Computed values

* Li$_{12}$Ge$_2$S$_5$ [R-3m]: r2SCANh cell volume (hexagonal axes) 903.4 Å³, number of formula units Z 3
* ScIn2AlO6 [R3]: PBEsol cell volume (hexagonal axes, 30 atoms) 335.1 Å³
* SrMgCl$_4$ [Cmmm]: r2SCAN cell volume 327.1 Å³, number of atoms in the cell 12, volume per atom 27.26 Å³
* BaZn [Pm-3m]: PET-MAD-S 1.6 (machine-learned potential) cell volume 67.39 Å³, number of formula units Z 1